Computed values

Ca3MnCuO5 [Imm2] by MS1 → computed band gap 0.0 eV
MgCd2Zn2Se5 [I-4m2], at the lattice parameters of MgHg2Zn2Se5 by DFT-HSE06 → computed band gap 2.0 eV